Calculated properties

Formula & Symmetry & Theory & Result \\
\hline
HfFeCoSn & F-43m & r2SCAN meta-GGA & interband ε2 (0.5 eV) 30; interband ε2 (0.75 eV) 30; interband ε2 (1 eV) 20; interband ε2 (1.25 eV) 19; interband ε2 (1.5 eV) 16; interband ε2 (2 eV) 15 \\
Hf4Co3Al16 & P4/mmm & r2SCAN meta-GGA & interband ε2 (0.5 eV) 54; interband ε2 (0.75 eV) 42; interband ε2 (1 eV) 37; interband ε2 (1.25 eV) 35; interband ε2 (1.5 eV) 30; interband ε2 (2 eV) 23 \\
Al1 In1 Mg1 Zr1 & Pmmm, No. 47 & r2SCAN meta-GGA & interband ε2 (0.5 eV) 18; interband ε2 (0.75 eV) 17; interband ε2 (1 eV) 17; interband ε2 (1.25 eV) 16; interband ε2 (1.5 eV) 17; interband ε2 (2 eV) 23 \\
Bi1 Mg6 Zn1 & Amm2, No. 38 & r2SCAN meta-GGA & interband ε2 (0.5 eV) 110; interband ε2 (0.75 eV) 115; interband ε2 (1 eV) 71; interband ε2 (1.25 eV) 57; interband ε2 (1.5 eV) 43; interband ε2 (2 eV) 24 \\
Cu1 Ni1 Sc2 & Fm-3m, No. 225 & r2SCAN meta-GGA & interband ε2 (3 eV) 8.6; interband ε2 (5 eV) 7.1 \\
Sc4AuAsTe2 & P2/m & r2SCAN meta-GGA & interband ε2 (3 eV) 9.3; interband ε2 (5 eV) 8.6 \\
BaMg3Zn & P21/m & r2SCAN meta-GGA & interband ε2 (3 eV) 7.2; interband ε2 (5 eV) 1.9 \\
Au2 Ge1 Mg5 & Pbam, No. 55 & r2SCAN meta-GGA & interband ε2 (0.5 eV) 75; interband ε2 (0.75 eV) 73; interband ε2 (1 eV) 49; interband ε2 (1.25 eV) 36; interband ε2 (1.5 eV) 30; interband ε2 (2 eV) 20 \\
Mg2MoRh5B2 & P4/mbm & r2SCAN meta-GGA & interband ε2 (3 eV) 19; interband ε2 (5 eV) 8.4 \\
Mg2Cu5Zn5 & Pmmm & r2SCAN meta-GGA & interband ε2 (3 eV) 8.5; interband ε2 (5 eV) 4.1 \\
Al2 Sr3 & Cmmm, No. 65 & r2SCAN meta-GGA & interband ε2 (3 eV) 4.3; interband ε2 (5 eV) 3.6 \\
Ru1 Y5 Zn4 & P4/mmm, No. 123 & r2SCAN meta-GGA & interband ε2 (3 eV) 12; interband ε2 (5 eV) 7.0 \\
Lu1 Ni1 Pb1 & P-62m, No. 189 & r2SCAN meta-GGA & interband ε2 (0.5 eV) 13; interband ε2 (0.75 eV) 10; interband ε2 (1 eV) 45; interband ε2 (1.25 eV) 29; interband ε2 (1.5 eV) 28; interband ε2 (2 eV) 20 \\
Pd5Ga3 & Pbam & r2SCAN meta-GGA & interband ε2 (0.5 eV) 58; interband ε2 (0.75 eV) 63; interband ε2 (1 eV) 60; interband ε2 (1.25 eV) 36; interband ε2 (1.5 eV) 23; interband ε2 (2 eV) 19 \\
Ga3 Mg2 Pd1 & Pmm2, No. 25 & r2SCAN meta-GGA & interband ε2 (0.5 eV) 62; interband ε2 (0.75 eV) 43; interband ε2 (1 eV) 38; interband ε2 (1.25 eV) 30; interband ε2 (1.5 eV) 26; interband ε2 (2 eV) 26 \\
La1 Pb1 Rh1 & P-62m, No. 189 & r2SCAN meta-GGA & interband ε2 (3 eV) 15; interband ε2 (5 eV) 9.8 \\
Ag1 N1 Sc3 & I4/mcm, No. 140 & r2SCAN meta-GGA & interband ε2 (0.5 eV) 18; interband ε2 (0.75 eV) 11; interband ε2 (1 eV) 17; interband ε2 (1.25 eV) 14; interband ε2 (1.5 eV) 14; interband ε2 (2 eV) 13 \\
Mn4 V1 Zr1 & R3m, No. 160 & r2SCAN meta-GGA & interband ε2 (3 eV) 16; interband ε2 (5 eV) 9.1 \\
Er1 Ge1 Mn1 & Pnma, No. 62 & r2SCAN meta-GGA & interband ε2 (0.5 eV) 32; interband ε2 (0.75 eV) 26; interband ε2 (1 eV) 23; interband ε2 (1.25 eV) 22; interband ε2 (1.5 eV) 20; interband ε2 (2 eV) 14 \\
MnSbO4 & I41md & r²SCAN+U & interband ε2 (3 eV) 1.0; interband ε2 (5 eV) 3.6 \\
Nb1 Ni2 Se2 Te1 & P2$_1$/m, No. 11 & r²SCAN+rVV10 & interband ε2 (3 eV) 11; interband ε2 (5 eV) 6.6 \\
BaAg2InGa & Imm2 & r2SCAN meta-GGA & interband ε2 (0.5 eV) 22; interband ε2 (0.75 eV) 31; interband ε2 (1 eV) 31; interband ε2 (1.25 eV) 27; interband ε2 (1.5 eV) 27; interband ε2 (2 eV) 18 \\
LaPd2SnAs & P4/nmm & r2SCAN meta-GGA & interband ε2 (3 eV) 8.8; interband ε2 (5 eV) 7.3 \\
Ag1 Al1 & R-3m, No. 166 & r2SCAN meta-GGA & interband ε2 (0.5 eV) 107; interband ε2 (0.75 eV) 60; interband ε2 (1 eV) 54; interband ε2 (1.25 eV) 49; interband ε2 (1.5 eV) 40; interband ε2 (2 eV) 20 \\